With DFT-HSE06, we obtain for strontium iron niobate [P2_1/c, No. 14] a calculated energy gap of 3.51 eV. Experiment gives Sr2FeNbO6 (cubic double perovskite, Fm-3m) a band gap of 2.06 eV. With mBEEF, we obtain for ordered Nb3Al0.5In0.5 [Pm-3, No. 200] a calculated energy gap of 0.00 eV.